First-principles data

cubic Ba$_4$CaNb$_3$O$_{12}$ (Im$\bar{3}$m)
functional: r2SCAN meta-GGA
optical reflectivity R at 450 nm: 14 %
optical reflectivity R at 550 nm: 13 %
optical reflectivity R at 633 nm: 10 %
optical reflectivity R at 650 nm: 10 %

TbCoC2 (Amm2)
functional: r2SCAN meta-GGA
optical reflectivity R at 450 nm: 40 %
optical reflectivity R at 550 nm: 34 %
optical reflectivity R at 633 nm: 35 %
optical reflectivity R at 650 nm: 37 %

tetragonal Sc$_2$AuAl$_2$ (P4/mbm)
functional: r2SCAN meta-GGA
optical reflectivity R at 450 nm: 51 %
optical reflectivity R at 550 nm: 49 %
optical reflectivity R at 633 nm: 47 %
optical reflectivity R at 650 nm: 48 %

rhombohedral YNi$_8$In$_3$ (R3m)
functional: r2SCAN meta-GGA
optical reflectivity R at 450 nm: 46 %
optical reflectivity R at 550 nm: 55 %
optical reflectivity R at 633 nm: 64 %
optical reflectivity R at 650 nm: 65 %